DFT results

DFT (r2SCAN) run on α-quartz SiO2 in P3_221, N substitutional on O next to the Li interstitial (remark: the host may rearrange around N_O–Li_i(-2); some electrons of N_O–Li_i(-2) may be the host's own) finished: (-2/0) transition level above the valence band = 6.72 eV
r²SCAN with HSE06 band edges run on YCuOSe in P4/nmm, Y on Cu's site finished: (-2/-1) double acceptor level above the valence band = 2.12 eV, (-2/-1) double acceptor level below the conduction band = 0.31 eV, (-3/-2) triple acceptor level above the valence band = 2.40 eV, (-3/-2) triple acceptor level below the conduction band = 0.03 eV
r²SCAN+rVV10 with HSE06 band edges run on Tl3VSe4 in I-43m, Pb substitutional on Tl finished: (0/+1) donor level above the valence band = 1.48 eV, (0/+1) donor level below the conduction band = 0.82 eV
r²SCAN+rVV10 with HSE06 band edges run on Ca4As3 in Pbam, Te substitutional on As, on the 4g position, fractional coordinates 0.14, 0.86, 0 (remark: further charges may be stable) finished: (0/+1) donor level above the valence band = 0.86 eV, (0/+1) donor level below the conduction band = 0.26 eV
hybrid DFT (HSE06) run on In2O3 in Pbcn, interstitial In (remark: further charges may be stable) finished: (+2/+3) triple donor level above the valence band = 2.35 eV, (+2/+3) triple donor level below the conduction band = 0.12 eV, (+1/+2) double donor level above the valence band = 2.42 eV, (+1/+2) double donor level below the conduction band = 0.06 eV, (0/+1) donor level above the valence band = 2.46 eV, (0/+1) donor level below the conduction band = 0.01 eV
hybrid DFT (HSE06) run on CsSbH2Cl8 in P-1, interstitial H finished: (0/+1) donor level above the valence band = 2.27 eV, (0/+1) donor level below the conduction band = 1.12 eV, (-1/0) acceptor level above the valence band = 2.77 eV, (-1/0) acceptor level below the conduction band = 0.63 eV
r²SCAN with HSE06 band edges run on orthorhombic-I HfO2, Ni substitutional on Hf (remark: further charges may be stable) finished: (-1/0) acceptor level above the valence band = 1.35 eV, (-1/0) acceptor level below the conduction band = 4.62 eV, (-2/-1) double acceptor level above the valence band = 1.84 eV, (-2/-1) double acceptor level below the conduction band = 4.13 eV
DD-RSH-CAM run on La2SiO4Se in Pbcm, Se monovacancy (remark: further charges may be stable) finished: (+1/+2) double donor level above the valence band = 2.35 eV, (+1/+2) double donor level below the conduction band = 2.06 eV, (0/+1) donor level above the valence band = 3.00 eV, (0/+1) donor level below the conduction band = 1.41 eV
hybrid DFT (HSE06) run on K3P6N11 in P4_132, Ba substitutional on K, multiplicity 8, Wyckoff letter c, fractional position 0.75, 0.75, 0.75 finished: (-1/+1) transition level above the valence band = 4.03 eV, (-1/+1) transition level below the conduction band = 1.37 eV, (-3/-1) transition level above the valence band = 5.39 eV, (-3/-1) transition level below the conduction band = 0.01 eV
r²SCAN+rVV10 with HSE06 band edges run on Mg3ZnTe4 in P-43m, interstitial H finished: (-1/+1) transition level above the valence band = 1.30 eV, (-1/+1) transition level below the conduction band = 1.52 eV
DD-RSH-CAM run on PdSeO3 in C2/m, O monovacancy, on the 8j site with fractional coordinates 0.22, 0.31, 0.71 (remark: further charges may be stable) finished: (0/+1) donor level above the valence band = 0.39 eV, (0/+1) donor level below the conduction band = 3.35 eV
hybrid DFT (HSE06) run on Zr3O3N2 in Cmcm, Ni substitutional on Zr, multiplicity 4, Wyckoff letter c, fractional position 0, 0.19, 0.25 (remark: further charges may be stable) finished: (-1/+1) transition level above the valence band = 0.56 eV, (-1/+1) transition level below the conduction band = 3.52 eV, (-2/-1) double acceptor level above the valence band = 1.16 eV, (-2/-1) double acceptor level below the conduction band = 2.92 eV, (-3/-2) triple acceptor level above the valence band = 4.07 eV, (-3/-2) triple acceptor level below the conduction band = 0.01 eV